HgCdTe2 (100) (P-4m2) [zincblende (110)]/AgInTe2 (110) (I-42d) stack, lattice match 2
functional: hybrid DFT (HSE06)
remark: not checked against measurements
valence offset (film less substrate): -0.08 eV
conduction offset (film less substrate): -0.42 eV

NiCoVO5 (C2/c)
functional: r²SCAN+U
density: 4.40 g/cm³

Rb3CrH6(110) slab (Fm-3m, #225), 12.3 Å film
functional: DFT (r2SCAN)
surface energy: 0.35 J/m2

TaNb2Pd8 (C2/m)
functional: DFT (r2SCAN)
interband ε2 (3 eV): 25
interband ε2 (5 eV): 9.3

C4H9CuNO3 (P2_1/c, #14)
functional: r²SCAN+rVV10
remark: without LO-TO splitting
highest zone-center phonon frequency: 3410 cm-1

Hf2CoCuGe2 (P3m1, #156)
functional: hybrid DFT (HSE06)
calculated band gap with spin-orbit coupling: 0.00 eV

MgZr3Zn4 (I4/mmm, #139)
functional: DFT (r2SCAN)
nearest neighbours (Mg–Zn): 2.82 Å
nearest neighbours (Zr–Zn): 2.82 Å

Fm-3m Ag(111) on C2/c Y2MoO6(110)
functional: r²SCAN+rVV10 with HSE06 band edges
remark: this method failed a lab check: a barrier's change between two metals on one substrate
electron barrier: 0.355 eV
hole barrier: 2.98 eV